Task: estimate the DFT (r2SCAN) result for PbO2 (I4/m).
Answer: E above hull 76 meV/atom, cohesive energy per atom 3.72 eV atom⁻¹, theoretical density 7.49 g/cc and DFT+SOC formation energy -0.804 eV atom⁻¹
Experiment gives PbO2 (plattnerite, P42/mnm) a density of 9.64 g/cm³ and a formation enthalpy of -277.4 kJ/mol (298.15 K). Experiment gives PbO2 (tetragonal, P42/mnm) a cohesive energy of 3.3235 eV per atom (0 K).

Q: What does DFT (PBEsol) give for orthorhombic Cu2AgPS4 (Pmn21, #31) (remark: doubtful)?
A: The ε(0) is 11.

Task: estimate the anisotropic Eliashberg theory in r2SCAN result for orthorhombic Ni4Sc3Ge4 (Immm, #71).
Answer: superconducting transition temperature from anisotropic Eliashberg theory in r2SCAN, including any correction for spin-orbit coupling 0.0 K

Q: What does DFT (PBEsol) give for rhombohedral CuBaGe2 (R-3m, #166)?
A: The cell volume per atom is 22 Å³/atom.

Q: What does MS-PBEl give for tetragonal Hf2GeN4 (I-42d, #122)?
A: The electron effective mass m* is 0.55 m0.

Task: estimate the DFT (r2SCAN) result for pyrite-type ZnSe2 (Pa-3).
Answer: ∂E_g/∂p 7.6 meV/GPa, calculated slope of E_g versus the natural logarithm of volume -0.51 eV, calculated change in the smallest direct energy gap per unit volumetric strain 3.42 eV and bulk modulus (K) 66.5 GPa

Q: What does r2SCAN+rVV10 give for K3CeY2Se6 (C2/m)?
A: The ΔE to next VB (same spin) is 1.49 eV and the energy separation between the spin-up and spin-down valence-band maxima is 1.45 eV.

Q: What does hybrid DFT (HSE06) give for L10 MnIr (P4/mmm, #123)?
A: The net magnetic moment μ is 0.0 μ_B/atom.